Simulation summary

Q: What does r²SCAN+rVV10 give for Ba2CdS2I2 in I4/mmm?
A: The hull distance is 14 meV per atom, the cohesive energy Ec is 3.94 eV per atom, the D_calc is 5.08 g/cm3 and the formation energy with SOC is -1.817 eV per atom.

Task: estimate the r²SCAN result for Cu₂RhTeO₆ in P1̄.
Answer: hull distance 109 meV per atom, cohesive energy Ec 4.06 eV per atom, D_calc 6.13 g/cm3 and formation energy with SOC -0.800 eV per atom

Task: estimate the r²SCAN+U result for AlW2MoO8 in P2/c.
Answer: hull distance 66 meV per atom and D_calc 7.91 g/cm3

Task: estimate the r²SCAN+rVV10 result for C₁₄H₁₃Cl₂NO₃ in P1̄.
Answer: hull distance 321 meV per atom, cohesive energy Ec 4.85 eV per atom and D_calc 1.54 g/cm3

Q: What does r²SCAN+U+rVV10 give for RbMnSn₂Cl₈ in P1̄?
A: The hull distance is 122 meV per atom, the D_calc is 3.38 g/cm3 and the formation energy with SOC is -1.370 eV per atom.

Task: estimate the r²SCAN+rVV10 result for Tl₂Ag₂TiSe₄ in C222.
Answer: hull distance 0.0 meV per atom, cohesive energy Ec 3.62 eV per atom, D_calc 6.78 g/cm3 and formation energy with SOC -0.613 eV per atom

Q: What does r²SCAN give for ordered AgGa₀.₅Al₀.₅O₂ in I4̄?
A: The hull distance is 90 meV per atom, the cohesive energy Ec is 4.65 eV per atom and the D_calc is 5.97 g/cm3.

Task: estimate the r²SCAN result for Y₅Ni₂Au in I4/mcm.
Answer: hull distance 29 meV per atom, cohesive energy Ec 4.59 eV per atom, D_calc 6.69 g/cm3 and formation energy with SOC -0.442 eV per atom

Task: estimate the r²SCAN+rVV10 result for C₅H₉LiO₂ in P2₁/c.
Answer: hull distance 51 meV per atom, cohesive energy Ec 4.49 eV per atom and D_calc 1.25 g/cm3

Q: What does r²SCAN+rVV10 give for ordered Rb₀.₅Na₂.₅P in Immm?
A: The hull distance is 43 meV per atom, the cohesive energy Ec is 2.10 eV per atom and the D_calc is 1.84 g/cm3.

Q: What does r²SCAN give for RbTl₂Ga₃F₁₂ in R3̄m?
A: The hull distance is 7 meV per atom, the cohesive energy Ec is 4.09 eV per atom, the D_calc is 5.51 g/cm3 and the formation energy with SOC is -2.736 eV per atom.

Task: estimate the r²SCAN+rVV10 result for CuNi(CN)₄ (copper tetracyanonickelate) in Cmcm.
Answer: hull distance 406 meV per atom, cohesive energy Ec 5.52 eV per atom and D_calc 2.60 g/cm3

Q: What does r²SCAN give for Fr₂KAuF₆ in Fm3̄m?
A: The hull distance is 17 meV per atom, the D_calc is 6.46 g/cm3 and the formation energy with SOC is -2.292 eV per atom.

Task: estimate the r²SCAN result for CsBeH₃ in C2/m.
Answer: hull distance 0.0 meV per atom, cohesive energy Ec 2.62 eV per atom and D_calc 2.84 g/cm3

Task: estimate the r²SCAN+U result for CaNiF4 in I4/mcm.
Answer: hull distance 87 meV per atom and D_calc 3.91 g/cm3

Task: estimate the r²SCAN result for Ca₂AgScSe₄ in P2/m.
Answer: hull distance 75 meV per atom, cohesive energy Ec 4.37 eV per atom and D_calc 4.77 g/cm3

Task: estimate the r²SCAN+rVV10 result for ordered Ba₀.₂₅Sr₀.₅Ca₀.₂₅Cl₂ in Pmmm.
Answer: hull distance 32 meV per atom, cohesive energy Ec 4.46 eV per atom and D_calc 3.12 g/cm3

Q: What does r²SCAN+U give for Cu₂Fe₅(PO₄)₆ in P1̄?
A: The hull distance is 0.0 meV per atom and the D_calc is 3.96 g/cm3.

Q: What does r²SCAN+U give for LiBa₄Np₃O₁₂ in R3̄?
A: The hull distance is 6 meV per atom and the D_calc is 7.40 g/cm3.

Q: What does r²SCAN+U give for CoGeTeO₆ in P3̄1c?
A: The hull distance is 16 meV per atom, the D_calc is 6.08 g/cm3 and the formation energy with SOC is -1.454 eV per atom.

Task: estimate the r²SCAN+rVV10 result for Rb₂CdBr₄ in P2₁/m.
Answer: hull distance 37 meV per atom, cohesive energy Ec 2.85 eV per atom and D_calc 3.91 g/cm3

Q: What does r²SCAN give for Zn2Fe2OTe3 in P-4m2?
A: The hull distance is 330 meV per atom, the cohesive energy Ec is 3.09 eV per atom, the D_calc is 5.81 g/cm3 and the formation energy with SOC is -0.339 eV per atom.

Q: What does r²SCAN give for TlCu(SeO₄)₂ in R3̄?
A: The hull distance is 50 meV per atom, the cohesive energy Ec is 3.50 eV per atom, the D_calc is 5.21 g/cm3 and the formation energy with SOC is -0.666 eV per atom.

Task: estimate the r²SCAN result for BaVOF₅ in Pbcm.
Answer: hull distance 0.0 meV per atom, cohesive energy Ec 5.20 eV per atom and D_calc 4.15 g/cm3